DFT results

At the r2SCAN level, ZnBiP$_{14}$ [Pnma] shows a cohesive energy of 3.23 eV atom⁻¹, an electronic density of states at the Fermi level N(E$_F$) of 0.23 per eV per atom, a γ$_{bare}$ of 8.6 mJ/(mol K²), a ρ$_{calc}$ of 3.46 g/cm^3 and an energy of formation including the spin-orbit interaction of -0.029 eV atom⁻¹.
According to r2SCAN, Nb$_2$Mn$_3$Fe [P6$_3$/mmc] has a cohesive energy of 4.56 eV atom⁻¹, an electronic density of states at the Fermi level N(E$_F$) of 0.75 per eV per atom, a γ$_{bare}$ of 10.68 mJ/(mol K²) and a ρ$_{calc}$ of 8.11 g/cm^3.
According to r2SCAN, Np$_2$Be$_4$AlSi$_3$ [P$\bar{4}$m2] has a cohesive energy of 4.50 eV atom⁻¹, an electronic density of states at the Fermi level N(E$_F$) of 0.29 per eV per atom, a γ$_{bare}$ of 6.9 mJ/(mol K²), a ρ$_{calc}$ of 7.02 g/cm^3 and an energy of formation including the spin-orbit interaction of -0.336 eV atom⁻¹.
At the r2SCAN level, ZnIn$_5$ [Cmmm] shows a cohesive energy of 2.18 eV atom⁻¹, an electronic density of states at the Fermi level N(E$_F$) of 0.42 per eV per atom, a γ$_{bare}$ of 5.94 mJ/(mol K²) and a ρ$_{calc}$ of 7.18 g/cm^3.
At the r2SCAN level, Nb5CrMn4 [P4/mmm] shows a cohesive energy of 4.81 eV atom⁻¹, an electronic density of states at the Fermi level N(E$_F$) of 0.42 per eV per atom, a γ$_{bare}$ of 10.0 mJ/(mol K²) and a ρ$_{calc}$ of 8.52 g/cm^3.
According to r2SCAN, PdAu$_3$F$_9$ [Cc] has a cohesive energy of 2.79 eV atom⁻¹, an electronic density of states at the Fermi level N(E$_F$) of 0.07 per eV per atom, a γ$_{bare}$ of 2.2 mJ/(mol K²), a ρ$_{calc}$ of 7.11 g/cm^3 and an energy of formation including the spin-orbit interaction of -1.080 eV atom⁻¹.
At the r²SCAN+rVV10 level, ordered SnTe$_{0.5}$Se$_{0.5}$ [R$\bar{3}$m] shows a cohesive energy of 3.38 eV atom⁻¹, an electronic density of states at the Fermi level N(E$_F$) of 0.006 per eV per atom, a γ$_{bare}$ of 0.030 mJ/(mol K²), a ρ$_{calc}$ of 6.32 g/cm^3 and an energy of formation including the spin-orbit interaction of -0.338 eV atom⁻¹.
At the r2SCAN level, NbMn [Pm-3m] shows a cohesive energy of 4.81 eV atom⁻¹, an electronic density of states at the Fermi level N(E$_F$) of 0.30 per eV per atom, a γ$_{bare}$ of 1.40 mJ/(mol K²) and a ρ$_{calc}$ of 8.64 g/cm^3.
At the r2SCAN level, V$_3$Mn$_4$Al [Pmmm] shows a cohesive energy of 4.10 eV atom⁻¹, an electronic density of states at the Fermi level N(E$_F$) of 0.35 per eV per atom, a γ$_{bare}$ of 6.64 mJ/(mol K²) and a ρ$_{calc}$ of 6.12 g/cm^3.
At the r2SCAN level, Co$_5$Ir [Cmmm] shows a cohesive energy of 5.11 eV atom⁻¹, an electronic density of states at the Fermi level N(E$_F$) of 0.77 per eV per atom, a γ$_{bare}$ of 10.92 mJ/(mol K²), a ρ$_{calc}$ of 11.59 g/cm^3 and an energy of formation including the spin-orbit interaction of 0.019 eV atom⁻¹.
At the r2SCAN level, CaIn2Ga4 [Cmcm] shows a cohesive energy of 2.88 eV atom⁻¹, an electronic density of states at the Fermi level N(E$_F$) of 0.28 per eV per atom, a γ$_{bare}$ of 4.55 mJ/(mol K²) and a ρ$_{calc}$ of 5.83 g/cm^3.
At the r2SCAN level, YbMnSb2 [P4/nmm] shows a cohesive energy of 3.29 eV atom⁻¹, an electronic density of states at the Fermi level N(E$_F$) of 0.42 per eV per atom, a γ$_{bare}$ of 4.00 mJ/(mol K²), a ρ$_{calc}$ of 7.90 g/cm^3 and an energy of formation including the spin-orbit interaction of -0.704 eV atom⁻¹.
At the r2SCAN level, Fe$_3$Al$_2$B$_2$ [P2/m] shows a cohesive energy of 5.09 eV atom⁻¹, an electronic density of states at the Fermi level N(E$_F$) of 0.36 per eV per atom, a γ$_{bare}$ of 5.95 mJ/(mol K²) and a ρ$_{calc}$ of 5.84 g/cm^3.
According to r2SCAN, ZrZnIn [Amm2] has a cohesive energy of 3.54 eV atom⁻¹, an electronic density of states at the Fermi level N(E$_F$) of 0.43 per eV per atom, a γ$_{bare}$ of 3.03 mJ/(mol K²) and a ρ$_{calc}$ of 7.63 g/cm^3.
According to r2SCAN, V4Al5 [I4/mmm] has a cohesive energy of 4.31 eV atom⁻¹, an electronic density of states at the Fermi level N(E$_F$) of 0.42 per eV per atom, a γ$_{bare}$ of 9.00 mJ/(mol K²) and a ρ$_{calc}$ of 4.24 g/cm^3.
At the r2SCAN level, Cs$_5$Np$_2$F$_{12}$ [C2/m] shows a cohesive energy of 4.70 eV atom⁻¹, an electronic density of states at the Fermi level N(E$_F$) of 0.46 per eV per atom, a γ$_{bare}$ of 20.7 mJ/(mol K²), a ρ$_{calc}$ of 5.44 g/cm^3 and an energy of formation including the spin-orbit interaction of -3.490 eV atom⁻¹.
According to r2SCAN, Nb$_3$CrMn$_2$ [P4/mmm] has a cohesive energy of 4.81 eV atom⁻¹, an electronic density of states at the Fermi level N(E$_F$) of 0.40 per eV per atom, a γ$_{bare}$ of 5.64 mJ/(mol K²) and a ρ$_{calc}$ of 8.44 g/cm^3.
At the r2SCAN level, V3Al [Pm-3n] shows a cohesive energy of 4.58 eV atom⁻¹, an electronic density of states at the Fermi level N(E$_F$) of 0.90 per eV per atom, a γ$_{bare}$ of 8.52 mJ/(mol K²) and a ρ$_{calc}$ of 5.26 g/cm^3.
At the r2SCAN level, La$_2$FeNi$_3$As$_4$ [P$\bar{4}$m2] shows a cohesive energy of 4.66 eV atom⁻¹, an electronic density of states at the Fermi level N(E$_F$) of 0.53 per eV per atom, a γ$_{bare}$ of 12.6 mJ/(mol K²) and a ρ$_{calc}$ of 7.77 g/cm^3.
According to r2SCAN, Cr2RhIr [I4/mmm] has a cohesive energy of 5.08 eV atom⁻¹, an electronic density of states at the Fermi level N(E$_F$) of 1.13 per eV per atom, a γ$_{bare}$ of 10.64 mJ/(mol K²), a ρ$_{calc}$ of 12.18 g/cm^3 and an energy of formation including the spin-orbit interaction of -0.197 eV atom⁻¹.
According to r2SCAN, In4Sn [C2/m] has a cohesive energy of 2.53 eV atom⁻¹, an electronic density of states at the Fermi level N(E$_F$) of 0.43 per eV per atom, a γ$_{bare}$ of 5.05 mJ/(mol K²), a ρ$_{calc}$ of 7.20 g/cm^3 and an energy of formation including the spin-orbit interaction of 0.045 eV atom⁻¹.
According to r2SCAN, ScRu$_2$SiC [Cmcm] has a cohesive energy of 6.37 eV atom⁻¹, an electronic density of states at the Fermi level N(E$_F$) of 0.50 per eV per atom, a γ$_{bare}$ of 5.95 mJ/(mol K²) and a ρ$_{calc}$ of 6.76 g/cm^3.
At the r2SCAN level, Ti$_2$Mo$_4$Si$_5$ [Ibam] shows a cohesive energy of 5.59 eV atom⁻¹, an electronic density of states at the Fermi level N(E$_F$) of 0.56 per eV per atom, a γ$_{bare}$ of 14.4 mJ/(mol K²) and a ρ$_{calc}$ of 6.48 g/cm^3.
At the r²SCAN+rVV10 level, GdPo [P-6m2] shows a cohesive energy of 4.65 eV atom⁻¹, an electronic density of states at the Fermi level N(E$_F$) of 0.13 per eV per atom, a γ$_{bare}$ of 0.60 mJ/(mol K²), a ρ$_{calc}$ of 9.45 g/cm^3 and an energy of formation including the spin-orbit interaction of -1.177 eV atom⁻¹.
At the r2SCAN level, La$_2$CrNi$_3$As$_4$ [P$\bar{4}$m2] shows a cohesive energy of 4.56 eV atom⁻¹, an electronic density of states at the Fermi level N(E$_F$) of 0.41 per eV per atom, a γ$_{bare}$ of 9.7 mJ/(mol K²) and a ρ$_{calc}$ of 7.54 g/cm^3.
At the r2SCAN level, In3Ga [Cmcm] shows a cohesive energy of 2.46 eV atom⁻¹, an electronic density of states at the Fermi level N(E$_F$) of 0.44 per eV per atom, a γ$_{bare}$ of 4.20 mJ/(mol K²) and a ρ$_{calc}$ of 7.09 g/cm^3.
According to r²SCAN+rVV10, KPdNpTe$_3$ [P2$_1$/m] has a cohesive energy of 3.94 eV atom⁻¹, an electronic density of states at the Fermi level N(E$_F$) of 0.34 per eV per atom, a γ$_{bare}$ of 4.86 mJ/(mol K²), a ρ$_{calc}$ of 6.42 g/cm^3 and an energy of formation including the spin-orbit interaction of -0.953 eV atom⁻¹.
According to r2SCAN, In$_5$Sn$_3$ [P4/mmm] has a cohesive energy of 2.64 eV atom⁻¹, an electronic density of states at the Fermi level N(E$_F$) of 0.46 per eV per atom, a γ$_{bare}$ of 8.64 mJ/(mol K²), a ρ$_{calc}$ of 7.21 g/cm^3 and an energy of formation including the spin-orbit interaction of 0.088 eV atom⁻¹.
According to r2SCAN, Hf$_2$CrSi$_2$ [C2/m] has a cohesive energy of 5.77 eV atom⁻¹, an electronic density of states at the Fermi level N(E$_F$) of 0.40 per eV per atom, a γ$_{bare}$ of 4.75 mJ/(mol K²), a ρ$_{calc}$ of 9.40 g/cm^3 and an energy of formation including the spin-orbit interaction of -0.659 eV atom⁻¹.
At the r2SCAN level, NbV$_4$Ru$_5$ [P4/mmm] shows a cohesive energy of 5.97 eV atom⁻¹, an electronic density of states at the Fermi level N(E$_F$) of 0.85 per eV per atom, a γ$_{bare}$ of 20.1 mJ/(mol K²) and a ρ$_{calc}$ of 9.58 g/cm^3.
According to r2SCAN, Hf3Au2Ga4 [C2/m] has a cohesive energy of 4.64 eV atom⁻¹, an electronic density of states at the Fermi level N(E$_F$) of 0.40 per eV per atom, a γ$_{bare}$ of 8.46 mJ/(mol K²), a ρ$_{calc}$ of 12.7 g/cm^3 and an energy of formation including the spin-orbit interaction of -0.514 eV atom⁻¹.
According to r2SCAN, ordered In$_{0.75}$Al$_{0.25}$ [R$\bar{3}$m] has a cohesive energy of 2.58 eV atom⁻¹, an electronic density of states at the Fermi level N(E$_F$) of 0.45 per eV per atom, a γ$_{bare}$ of 1.05 mJ/(mol K²) and a ρ$_{calc}$ of 6.44 g/cm^3.